With VASP (PBEsol), we obtain for WS2, doped with 10^15.8 cm⁻³ Ti, grown at 1100 °C with anion share 0.7 a μ − μ_sat of -1.27 eV.
With VASP (PBEsol with hybrid band edges), we obtain for GaAs with 30% GaP, doped with 10^19.15 cm⁻³ Be, grown at 1000 °C with anion share 0.3 a μ − μ_sat of -0.402 eV.
With VASP (PBEsol with hybrid band edges), we obtain for MoSe₂ with Ti impurities at 10^15.8 cm⁻³, grown at 1100 °C under conditions corresponding to 0.7 on a scale from anion-poor (0) to anion-rich (1) a μ − μ_sat of -1.12 eV.
With VASP (PBEsol), we obtain for diamond (C), doped with 10^18.4 cm⁻³ Be, grown at 1700 °C a μ − μ_sat of 2.89 eV.
With VASP (PBEsol), we obtain for a 4H-SiC sample with 10^20.5 beryllium impurity atoms per cubic centimeter, grown at an anion share of 1 and a temperature of 2200 °C a μ − μ_sat of 0.399 eV.